{"formula": "Sr2Mn(CO3)F5", "sg": "P2_1/c", "xc": "r²SCAN+U", "density [g/cm³]": 3.96, "energy above competing phases [meV/atom]": 10}
{"formula": "Mo3Ag", "sg": "Pm-3n", "xc": "PBEsol", "density [g/cm³]": 10.62, "mean distance to the nearest neighbour [Å]": 2.565, "lattice constant a [Å]": 4.984, "mean distance from the Ag site to its 12 nearest neighbours [Å]": 2.786}
{"formula": "amorphous germanium-tellurium (34 at.% Ge and 66 at.% Te)", "xc": "a learned potential", "density [g/cm³]": 5.308, "number density [atoms/nm³]": 29.350, "mean coordination": 2.797}
{"formula": "La2SnO2Cl", "sg": "P4/nmm", "xc": "r²SCAN+rVV10", "density [g/cm³]": 6.04, "energy above competing phases [meV/atom]": 0, "cohesive energy [eV/atom]": 6.15, "states at Fermi level [per eV per atom]": 0.10}
{"formula": "amorphous Si74Mg18Ti8 oxide", "xc": "r²SCAN+rVV10", "remark": "a learned potential made the glass", "density [g/cm³]": 2.434, "Young's modulus [GPa]": 65.181, "mean coordination of the cations": 4.123, "mean bond length [Å]": 1.718, "formation energy [eV/atom]": -2.974}
{"formula": "La12Ni6Bi", "sg": "Im-3", "xc": "r²SCAN", "density [g/cm³]": 6.80}
{"formula": "InAsSe", "sg": "P-1", "xc": "r²SCAN+rVV10", "density [g/cm³]": 5.44, "energy above competing phases [meV/atom]": 33, "cohesive energy [eV/atom]": 3.23, "states at Fermi level [per eV per atom]": 0.05}
{"formula": "CoI2O9", "sg": "P-3c1", "xc": "r²SCAN+U", "density [g/cm³]": 5.90, "energy above competing phases [meV/atom]": 241}
{"formula": "Sb7Te", "sg": "R3m", "xc": "r²SCAN+D4", "density [g/cm³]": 6.65, "energy above competing phases [meV/atom]": 52, "states at Fermi level [per eV per atom]": 0.38}
{"formula": "LiCa3RuO6", "sg": "R-3c", "xc": "r²SCAN", "density [g/cm³]": 4.11, "energy above competing phases [meV/atom]": -31, "cohesive energy [eV/atom]": 5.35}
{"formula": "AlSi2C2N", "sg": "Cmc2_1", "xc": "r²SCAN", "density [g/cm³]": 3.23, "energy above competing phases [meV/atom]": 41, "cohesive energy [eV/atom]": 6.19}
{"formula": "amorphous Ta-Zn-W-O (cation ratio Ta:Zn:W = 73:18:9)", "xc": "r²SCAN+rVV10", "remark": "a learned potential made the glass", "density [g/cm³]": 7.031, "Young's modulus [GPa]": 80.605, "mean coordination of the cations": 5.331, "mean bond length [Å]": 1.954, "formation energy [eV/atom]": -2.773}